Simulation summary

Calculations on I vacancy in K2TeI6 [P21/c] (site 4e at 0.16 0.0 0.25) with DD-RSH-CAM yield a transition level above valence band (+1/0) of 1.34 eV, a transition level below conduction band (+1/0) of 1.35 eV, a transition level above valence band (0/-1) of 1.86 eV and a transition level below conduction band (0/-1) of 0.84 eV.